cubic perovskite NaMgF3 / r2SCAN / pressure coefficient of the band gap dE_g/dP: 62.7 meV/GPa / calculated ∂Eg/∂(ln V): -4.97 eV / calculated V(∂Eg^dir/∂V): -5.28 eV / incompressibility K: 79.2 GPa [lab value: NaMgF3 (perovskite, Pnma): bulk modulus 75.7 GPa (298 K, adiabatic, Voigt-Reuss-Hill average)]
Al2GeO4 (space group Ama2) / r2SCAN / pressure coefficient of the band gap dE_g/dP: 60.0 meV/GPa / calculated ∂Eg/∂(ln V): -3.54 eV / incompressibility K: 59.1 GPa